DFT results

r²SCAN+U gives GaNiAtO6 (space group P-31c) a conventional cell volume of 203.0 Å³, a number of atoms in the cell of 18 and a volume per atom of 11.28 Å³. SevenNet-0 (machine-learned potential) gives RbKNaCuF6 (space group F-43m) a unit cell volume of 607.9 Å³, a number of formula units Z of 4 and a volume per atom of 15.20 Å³. DFT (PBEsol) gives ordered In0.8Al0.2As (space group I-4m2) a volume of the unit cell of 541.6 Å³, a number of atoms in the cell of 20 and a volume per atom of 27.08 Å³. r2SCAN meta-GGA predicts that NiVF4 (space group Cmmm) has a unit cell volume (Z = 2) of 139.8 Å³. DFT (PBEsol) gives Na2Rb2TeSe (space group Imma) a conventional cell volume of 874.5 Å³ and a number of atoms in the cell of 24. rVV10 predicts that Ga3N2Sb (space group R32) has a unit cell volume (hexagonal axes) of 844.2 Å³ and a number of atoms in the cell of 36. r2SCAN meta-GGA predicts that RhNb3 (space group Cmmm) has a cell volume of 135.4 Å³, a number of atoms in the cell of 8 and a volume per atom of 16.92 Å³. r²SCAN+rVV10 gives Gd2Cs3Br9 (space group R-3c) a volume of the unit cell (hexagonal axes) of 3064 Å³ and a number of atoms in the cell of 84.